Calculated properties

[PBE+U] K2Pd3CrO6 [R-3m] (remark: another spin order may be lower): total magnetic moment = 2.00 μB per formula unit
[DFT-PBE] NbNiGa [#63]: net magnetic moment = 0.00 μB/formula unit
[DFT-PBE] NiCoSe₂ [#164]: magnetic moment = 0.00 μB/formula unit
[DFT-r2SCAN] Hf₃₆GaSn₁₈P₁₇ [#164]: net moment = 0.00 μB/formula unit
[r2SCAN+rVV10] Cs₂CuTaS₄ [#70]: magnetic moment = 0.00 μB per formula unit
[DFT-r2SCAN] KAgZnS2 [P3m1]: net magnetic moment = 0.00 μB/formula unit
[r2SCAN+U] Cs3CrF5 [P4/mbm] (remark: the magnetic order is undecided): total magnetic moment per formula unit = 4.00 μB
[DFT-r2SCAN] Lu₂PdO₄ [#64]: net magnetic moment = 0.00 μB per formula unit
[LDA (VWN)] VNbFe4 [F-43m] (remark: doubtful): net moment = 3.96 μB/formula unit
[DFT (LDA)] Er₂CF₂ [#164] (remark: another spin order may be lower): net moment per formula unit = 5.93 μB
[DFT-r2SCAN] Sr2PuO5 [C2/c]: total magnetic moment per formula unit = 0.00 μB
[r2SCAN+rVV10] KNbCl₆ [#149]: magnetic moment per formula unit = 0.00 μB